First-principles data

When TiV5C6 (space group C2/m, No. 12) is calculated with DFT (r2SCAN), the shear modulus is 221 GPa and the Young's modulus is 535 GPa.
We ran DFT (r2SCAN) on Pb3GeO5 (space group P21) and found that its hole mass (along c) is 0.99 m_e, its hole mass (along b) is 1.8 m_e and its hole mass (normal to the bc plane) is 8.5 m_e.
We ran DFT (r2SCAN) on Ga3Al (space group I4/mmm) and found that its states at the Fermi level is 0.36 per eV per atom.
When non-crystalline Si29.5Ca13.9O23.8N32.8 is calculated with r2SCAN+rVV10 (remark: a learned potential made the glass; this method failed its lab check; its conductivities tend to be low), the Allen-Feldman thermal conductivity at 300 K is 0.994 W/(m K) and the thermal diffusivity at 300 K is 0.480 mm²/s.
When the neutral silicon vacancy (V(Si)) in SiSn (space group Fmmm, No. 69) (32-site supercell, μ_Sn at the Sn-rich limit) is calculated with r2SCAN+D3(BJ)+SOC (remark: doubtful: it includes the strain energy of another functional's geometry), the formation energy is 1.43 eV.
We ran r2SCAN+U on monoclinic perovskite lanthanum vanadite and found that its elastic constant (C11) is 316 GPa and its elastic constant (C12) is 136 GPa.
We ran DFT (r2SCAN) on Ru4GaAl4Ge (space group Amm2) and found that its volume is 13.6 Å³/atom.
When FrAlSe2 (space group C2/c, No. 15) is calculated with r2SCAN+rVV10, the formation energy is -1.36 eV/atom.
We ran r2SCAN with HSE06 band edges on Sn vacancy in Sr2Sn (space group Pnma) (remark: further charges may be stable) and found that its unpaired electrons (charge +2) is 0.00, its unpaired electrons (charge +1) is 1 and its unpaired electrons (charge 0) is 2.
When CaY2MgO (space group P4/mmm, No. 123) is calculated with DFT (r2SCAN), the interband ε2 (0.5 eV) is 33, the interband ε2 (0.75 eV) is 25, the interband ε2 (1 eV) is 23, the interband ε2 (1.25 eV) is 21, the interband ε2 (1.5 eV) is 12 and the interband ε2 (2 eV) is 17.
When a fluorine atom occupying an oxygen lattice site (F(O)) in KAgO (space group I4/mmm, No. 139) is calculated with r2SCAN with HSE06 band edges, the unpaired electrons (charge +1) is 0.00, the unpaired electrons (charge 0) is 1 and the unpaired electrons (charge -1) is 0.00.
We ran DFT (r2SCAN) on FeGa (space group R-3m) and found that its nearest neighbours (Fe–Ga) is 2.48 Å and its nearest neighbours (Fe–Fe) is 2.49 Å.